DFT results

Q: What does r2SCAN give for CuFeO<sub>2</sub> (cuprous ferrite) (P4<sub>1</sub>)?
A: The total spin moment is 0.00 μB per formula unit.

Task: estimate the r2SCAN+rVV10 result for K<sub>4</sub>Li<sub>2</sub>MgSiAs<sub>4</sub> (I-42m).
Answer: net magnetic moment 0.00 μB/formula unit

Q: What does r2SCAN give for HfNi<sub>5</sub> (F-43m)?
A: The net magnetic moment is 1.47 μB/formula unit.

Task: estimate the PBEsol result for CrCu5 (C2/m).
Answer: total magnetic moment per formula unit 0.00 μB

Q: What does r2SCAN+rVV10 give for Ba<sub>3</sub>I<sub>5</sub>Cl (Amm2)?
A: The net moment is 0.00 μB/formula unit.

Q: What does r2SCAN give for AgCuF<sub>6</sub> (R-3)?
A: The magnetic moment per formula unit is 0.00 μB.

Task: estimate the PBEsol result for LiLaO<sub>2</sub> (P2<sub>1</sub>/c).
Answer: total magnetization per formula unit 0.00 μB

Task: estimate the r2SCAN result for PtGeO3 (P-1).
Answer: total magnetic moment 0.00 μB per formula unit

Task: estimate the r2SCAN+rVV10 result for AuInMoS<sub>4</sub> (Pca2<sub>1</sub>).
Answer: total spin moment per formula unit 0.00 μB

Q: What does HISS give for ZrNi<sub>6</sub>Zn (P-6m2) (remark: another spin order may be lower)?
A: The total magnetic moment is 3.49 μB per formula unit.

Task: estimate the r2SCAN result for RbSr<sub>4</sub>BiCu<sub>2</sub>O<sub>8</sub> (P-1).
Answer: magnetic moment 0.00 μB per formula unit

Q: What does PBE give for C14 WBe<sub>2</sub> (P6<sub>3</sub>/mmc)?
A: The total spin moment per formula unit is 0.00 μB.

Task: estimate the DD-RSH-CAM result for Fr<sub>2</sub>MnCdBrCl<sub>5</sub> (Cm) (remark: another spin order may be lower).
Answer: total magnetic moment 5.0 μB per formula unit

Q: What does PBEsol give for B2 SmTl (remark: other calculations of this phase find no net moment)?
A: The total spin moment per formula unit is 5.94 μB.

Task: estimate the PBEsol result for TaVMn<sub>2</sub>Co<sub>4</sub> (P4/mmm) (remark: another spin order may be lower).
Answer: total spin moment 11.48 μB/formula unit

Task: estimate the PBEsol result for MoCr<sub>3</sub>H<sub>4</sub> (P6<sub>3</sub>/mmc).
Answer: magnetic moment per formula unit 0.00 μB